Computed values

Task: estimate the PBEsol+DMFT result for Sr$_2$Ni$_2$CP$_2$ (C2/m, No. 12).
Answer: electronic specific-heat coefficient γ 8.512 mJ/(mol K²)

Task: estimate the PBEsol+DMFT result for the (10-10) surface of Sc3Pd2In3 (P-62m) (6.4 Å film).
Answer: electronic specific-heat coefficient γ 23.584 mJ/(mol K²)

Task: estimate the DFT-r2SCAN result for V6Cr2Al (C2/m).
Answer: formation energy relative to the convex hull 98 meV atom⁻¹, E$_{coh}$ per atom 4.31 eV atom⁻¹, DOS at E$_F$ 0.85 per eV per atom, unrenormalised electronic heat capacity coefficient 18.00 mJ/(mol K²) and calculated density 6.04 g cm⁻³

Task: estimate the DFT-r2SCAN result for Mg$_3$In$_2$Ga (Cmmm, No. 65).
Answer: formation energy relative to the convex hull 26 meV atom⁻¹, E$_{coh}$ per atom 2.25 eV atom⁻¹, DOS at E$_F$ 0.37 per eV per atom, unrenormalised electronic heat capacity coefficient 5.28 mJ/(mol K²) and calculated density 4.83 g cm⁻³

Q: What does PBEsol+DMFT give for L21 TiCo$_2$Al?
A: The electronic specific-heat coefficient γ is 18.408 mJ/(mol K²).

Q: What does DFT-r2SCAN give for Li$_4$IrAgSn$_2$ (P$\bar{4}$m2, No. 115)?
A: The formation energy relative to the convex hull is 8 meV atom⁻¹, the E$_{coh}$ per atom is 3.25 eV atom⁻¹, the DOS at E$_F$ is 0.35 per eV per atom, the unrenormalised electronic heat capacity coefficient is 6.48 mJ/(mol K²), the calculated density is 7.18 g cm⁻³ and the formation energy with SOC is -0.390 eV atom⁻¹.

Task: estimate the DFT-r2SCAN result for EuMgCdP$_2$ (P3m1, No. 156).
Answer: formation energy relative to the convex hull 0.0 meV atom⁻¹, E$_{coh}$ per atom 3.31 eV atom⁻¹, DOS at E$_F$ 0.05 per eV per atom, unrenormalised electronic heat capacity coefficient 0.65 mJ/(mol K²) and calculated density 5.13 g cm⁻³

Task: estimate the PBEsol+DMFT result for CoFe$_6$ (R$\bar{3}$m, No. 166).
Answer: electronic specific-heat coefficient γ 51.457 mJ/(mol K²)

Task: estimate the r²SCAN+rVV10 result for BaScSb (P4/nmm).
Answer: formation energy relative to the convex hull 62 meV atom⁻¹, E$_{coh}$ per atom 4.06 eV atom⁻¹, DOS at E$_F$ 0.57 per eV per atom, unrenormalised electronic heat capacity coefficient 4.02 mJ/(mol K²), calculated density 5.15 g cm⁻³ and formation energy with SOC -0.978 eV atom⁻¹

Task: estimate the DFT-r2SCAN result for ZrW6Mo5 (Immm).
Answer: formation energy relative to the convex hull 66 meV atom⁻¹, E$_{coh}$ per atom 6.78 eV atom⁻¹, DOS at E$_F$ 0.43 per eV per atom, unrenormalised electronic heat capacity coefficient 12.1 mJ/(mol K²), calculated density 14.34 g cm⁻³ and formation energy with SOC 0.034 eV atom⁻¹

Task: estimate the PBEsol+DMFT result for NbRhAuZn (I$\bar{4}$m2, No. 119).
Answer: electronic specific-heat coefficient γ 13.028 mJ/(mol K²)

Q: What does DFT-r2SCAN give for NiAl (P2$_1$3, No. 198)?
A: The formation energy relative to the convex hull is 34 meV atom⁻¹, the E$_{coh}$ per atom is 4.76 eV atom⁻¹, the DOS at E$_F$ is 0.27 per eV per atom, the unrenormalised electronic heat capacity coefficient is 1.30 mJ/(mol K²) and the calculated density is 5.93 g cm⁻³.
Experiment gives NiAl (B2, Pm-3m) a density of 5.9 g/cm³ (approximate).

Q: What does r²SCAN+rVV10 give for Po$_3$Br (P$\bar{1}$, No. 2)?
A: The formation energy relative to the convex hull is 52 meV atom⁻¹, the E$_{coh}$ per atom is 2.35 eV atom⁻¹, the DOS at E$_F$ is 0.04 per eV per atom, the unrenormalised electronic heat capacity coefficient is 0.36 mJ/(mol K²), the calculated density is 8.04 g cm⁻³ and the formation energy with SOC is -0.143 eV atom⁻¹.

Task: estimate the DFT-r2SCAN result for CuIn3As2Se2 (P-4m2).
Answer: average linear CTE at room temperature 7.481 ppm/K, heat-capacity-weighted average of the mode Grüneisen parameters at room temperature 0.876, C$_p$ at room temperature 191.92 J/(mol K) and entropy at 298.15 K 314.00 J/(mol K)

Q: What does DFT-r2SCAN give for LaY3B24 (P4/mmm)?
A: The formation energy relative to the convex hull is 10 meV atom⁻¹, the E$_{coh}$ per atom is 6.39 eV atom⁻¹, the DOS at E$_F$ is 0.12 per eV per atom, the unrenormalised electronic heat capacity coefficient is 7.6 mJ/(mol K²) and the calculated density is 3.99 g cm⁻³.

Task: estimate the DFT-r2SCAN result for ThTc$_4$Ge$_2$ (Cmmm, No. 65).
Answer: formation energy relative to the convex hull 0.0 meV atom⁻¹, E$_{coh}$ per atom 6.01 eV atom⁻¹, DOS at E$_F$ 0.52 per eV per atom, unrenormalised electronic heat capacity coefficient 8.61 mJ/(mol K²), calculated density 10.48 g cm⁻³ and formation energy with SOC -0.476 eV atom⁻¹

Task: estimate the DFT-r2SCAN result for ScFe$_2$GaC (Cmcm, No. 63).
Answer: formation energy relative to the convex hull 103 meV atom⁻¹, E$_{coh}$ per atom 5.01 eV atom⁻¹, DOS at E$_F$ 0.47 per eV per atom, unrenormalised electronic heat capacity coefficient 5.60 mJ/(mol K²) and calculated density 6.02 g cm⁻³

Q: What does DFT-r2SCAN give for SrPtGa$_6$ (P4/mmm, No. 123)?
A: The formation energy relative to the convex hull is 0.0 meV atom⁻¹, the E$_{coh}$ per atom is 3.62 eV atom⁻¹, the DOS at E$_F$ is 0.26 per eV per atom, the unrenormalised electronic heat capacity coefficient is 4.88 mJ/(mol K²), the calculated density is 7.50 g cm⁻³ and the formation energy with SOC is -0.548 eV atom⁻¹.

Q: What does DFT-r2SCAN give for SrAg$_{10}$In$_2$ (Fmmm, No. 69)?
A: The formation energy relative to the convex hull is 62 meV atom⁻¹, the E$_{coh}$ per atom is 2.80 eV atom⁻¹, the DOS at E$_F$ is 0.29 per eV per atom, the unrenormalised electronic heat capacity coefficient is 8.7 mJ/(mol K²) and the calculated density is 8.84 g cm⁻³.

Q: What does DFT-r2SCAN give for La$_3$Pt$_2$Ga$_4$ (C2/m, No. 12)?
A: The formation energy relative to the convex hull is 73 meV atom⁻¹, the E$_{coh}$ per atom is 4.78 eV atom⁻¹, the DOS at E$_F$ is 0.66 per eV per atom, the unrenormalised electronic heat capacity coefficient is 13.95 mJ/(mol K²), the calculated density is 8.71 g cm⁻³ and the formation energy with SOC is -0.943 eV atom⁻¹.

Task: estimate the r²SCAN, quasi-harmonic to first order, at constant pressure, with the electrons' part, if any result for MnTi$_2$N$_3$ (P$\bar{3}$m1, No. 164).
Answer: C$_p$(300 K) from r2SCAN 120.0 J/(mol K)

Task: estimate the PBEsol+DMFT result for CrB$_4$ (Immm, No. 71) (+1.6% biaxial strain in the (001) plane, other dimensions held).
Answer: electronic specific-heat coefficient γ 1.675 mJ/(mol K²)

Task: estimate the DFT-r2SCAN result for TiNi$_{14}$Al (P4/mmm, No. 123).
Answer: formation energy relative to the convex hull 40 meV atom⁻¹, E$_{coh}$ per atom 4.78 eV atom⁻¹, DOS at E$_F$ 1.08 per eV per atom, unrenormalised electronic heat capacity coefficient 40.8 mJ/(mol K²) and calculated density 8.56 g cm⁻³

Task: estimate the DFT-r2SCAN result for MgB$_7$ (Imma, No. 74).
Answer: isochoric molar heat capacity at 50 K 4.8 J/(mol K), isochoric molar heat capacity at 100 K 17.6 J/(mol K), isochoric molar heat capacity at 200 K 56.8 J/(mol K), isochoric molar heat capacity at 298 K 97.6 J/(mol K), isochoric molar heat capacity at 600 K 161.6 J/(mol K) and isochoric molar heat capacity at 1000 K 184.0 J/(mol K)

Q: What does DFT-r2SCAN give for Ti$_6$Ga$_2$N (I4/mmm, No. 139)?
A: The formation energy relative to the convex hull is 62 meV atom⁻¹, the E$_{coh}$ per atom is 5.03 eV atom⁻¹, the DOS at E$_F$ is 0.65 per eV per atom, the unrenormalised electronic heat capacity coefficient is 13.86 mJ/(mol K²) and the calculated density is 5.49 g cm⁻³.

Task: estimate the DFT-r2SCAN result for Ca2Pt5P2 (P4/mmm).
Answer: formation energy relative to the convex hull 86 meV atom⁻¹, E$_{coh}$ per atom 5.31 eV atom⁻¹, DOS at E$_F$ 0.26 per eV per atom, unrenormalised electronic heat capacity coefficient 5.49 mJ/(mol K²), calculated density 12.42 g cm⁻³ and formation energy with SOC -0.896 eV atom⁻¹

Q: What does PBEsol+DMFT give for Co$_3$Ti$_2$Si (P$\bar{3}$m1, No. 164)?
A: The electronic specific-heat coefficient γ is 26.034 mJ/(mol K²).

Task: estimate the r²SCAN+U result for sigma-Ni$_2$P$_2$O$_7$.
Answer: vibrational entropy S$_{vib}$ at T = 50 K 9 J/(mol K), vibrational entropy S$_{vib}$ at T = 100 K 38 J/(mol K), vibrational entropy S$_{vib}$ at T = 200 K 110 J/(mol K), vibrational entropy S$_{vib}$ at T = 298 K 174 J/(mol K), vibrational entropy S$_{vib}$ at T = 600 K 320 J/(mol K) and vibrational entropy S$_{vib}$ at T = 1000 K 448 J/(mol K)

Task: estimate the DFT-r2SCAN result for Sn3PtO8 (Immm).
Answer: average linear CTE at room temperature 2.978 ppm/K, heat-capacity-weighted average of the mode Grüneisen parameters at room temperature 0.758, C$_p$ at room temperature 218.3 J/(mol K) and entropy at 298.15 K 208.0 J/(mol K)

Task: estimate the DFT-r2SCAN result for V$_2$Fe$_2$Co$_2$GaAl (P$\bar{4}$m2, No. 115).
Answer: formation energy relative to the convex hull 23 meV atom⁻¹, E$_{coh}$ per atom 4.61 eV atom⁻¹, DOS at E$_F$ 0.35 per eV per atom, unrenormalised electronic heat capacity coefficient 6.64 mJ/(mol K²) and calculated density 7.52 g cm⁻³

Q: What does DFT-r2SCAN give for Cu$_3$Cr$_8$SnS$_{16}$ (R3m, No. 160)?
A: The formation energy relative to the convex hull is 0.0 meV atom⁻¹, the E$_{coh}$ per atom is 4.12 eV atom⁻¹, the DOS at E$_F$ is 0.25 per eV per atom, the unrenormalised electronic heat capacity coefficient is 16.5 mJ/(mol K²), the calculated density is 4.14 g cm⁻³ and the formation energy with SOC is -0.897 eV atom⁻¹.

Q: What does DFT-r2SCAN give for BaCoGa2 (Cmcm)?
A: The formation energy relative to the convex hull is 159 meV atom⁻¹, the E$_{coh}$ per atom is 3.38 eV atom⁻¹, the DOS at E$_F$ is 0.45 per eV per atom, the unrenormalised electronic heat capacity coefficient is 4.28 mJ/(mol K²) and the calculated density is 6.14 g cm⁻³.